First-principles data

According to r²SCAN, YScTeS (R3m) has a single-crystal elastic constant C11 of 136 GPa, a single-crystal elastic constant C12 of 39.9 GPa, a single-crystal elastic constant C13 of 55.3 GPa, a single-crystal elastic constant C33 of 162 GPa, a single-crystal elastic constant C44 of 57.5 GPa and a single-crystal elastic constant C14 of -10.9 GPa.
According to HSE, a (10-10)-oriented Sc3RhCu2 surface (P-3m1) (3.9 Å film) has a calculated energy band gap of 0.00 eV.
According to r2SCAN+rVV10, C22H18CoN2O10 (P-1) has a hull distance of 185 meV per atom, a cohesive energy of 5.23 eV/atom and a volumetric mass density of 1.86 g/cm³.
At the r²SCAN level, a defect pair of fluorine replacing oxygen and a hafnium vacancy (F_O–V_Hf) in m-HfO2 (remark: the host may rearrange around F_O–v_Hf(+1); the host may rearrange around v_Hf(0)) shows a binding energy Eb (F_O^+1 + V_Hf^0 -> (F_O–V_Hf)^+1, positive means attraction) of 0.33 eV.